Calculated properties

Calculations on CoRh3P4S4 [R3, rhombohedral] with PET-OMat-S (machine-learned potential) yield a G_VRH of 106.7 GPa, a polycrystalline Young's modulus (Hill) of 260.4 GPa, a C11 of 292.9 GPa, a C12 of 79.58 GPa, a C13 of 96.34 GPa and a C33 of 266.1 GPa.

With PBEsol, we obtain for Ga3InAsSb2P [Pm, monoclinic] a G_VRH of 33.51 GPa, a polycrystalline Young's modulus (Hill) of 84.39 GPa, a Poisson's ratio (Hill) of 0.259, an empirically estimated Vickers hardness of 5.061 GPa, a longitudinal sound velocity vl (polycrystalline) of 4.387 km s⁻¹ and an isotropic aggregate VS of 2.502 km s⁻¹.

With PET-OMat-S (machine-learned potential), we obtain for Fe2In [P-3m1] a G_VRH of 50.10 GPa, a polycrystalline Young's modulus (Hill) of 131.6 GPa, a C11 of 216.9 GPa, a C12 of 79.03 GPa, a C13 of 59.38 GPa and a C33 of 230.8 GPa.

Calculations on Ag2LiAsTe4 [I-4, tetragonal] with PET-OMAD-S (machine-learned potential) yield a G_VRH of 8.34 GPa, a polycrystalline Young's modulus (Hill) of 23.17 GPa, a C11 of 43.09 GPa, a C12 of 33.72 GPa, a C13 of 29.72 GPa and a C33 of 40.05 GPa.

Calculations on Mg2RhNiSb2 [Ibam, orthorhombic] with MACE-MPA-0 (machine-learned potential) yield a G_VRH of 22.68 GPa, a polycrystalline Young's modulus (Hill) of 61.20 GPa, a Poisson's ratio (Hill) of 0.349, a longitudinal sound velocity vl (polycrystalline) of 3.891 km s⁻¹, an isotropic aggregate VS of 1.872 km s⁻¹ and a Debye temperature from elastic wave velocities of 233.2 K.

With MACE-MPA-0 (machine-learned potential), we obtain for SrH4O2Br2 [C2/m] (remark: doubtful: it relaxed to a cell whose proportions differ from the given one's by over 8%) a G_VRH of 5.06 GPa, a polycrystalline Young's modulus (Hill) of 13.82 GPa, a Poisson's ratio (Hill) of 0.365, a longitudinal sound velocity vl (polycrystalline) of 3.104 km s⁻¹, an isotropic aggregate VS of 1.429 km s⁻¹ and a Debye temperature from elastic wave velocities of 173.5 K.

With PET-OMat-S (machine-learned potential), we obtain for Ag2In2SeS3 [C2] a G_VRH of 15.74 GPa, a polycrystalline Young's modulus (Hill) of 42.71 GPa, a maximum zone-centre vibrational frequency of the computational cell of 292.2 cm⁻¹, a mixing enthalpy with respect to I-42d AgInSe2 and I-42d AgInS2 of 1.889 meV atom⁻¹, a Poisson's ratio (Hill) of 0.357 and a longitudinal sound velocity vl (polycrystalline) of 3.784 km s⁻¹.

Calculations on Ni3AgCu2 [P3m1, trigonal] with EAM (force field) yield a G_VRH of 39.83 GPa, a polycrystalline Young's modulus (Hill) of 107.8 GPa, a C11 of 185.0 GPa, a C12 of 92.60 GPa, a C13 of 80.10 GPa and a C33 of 234.8 GPa.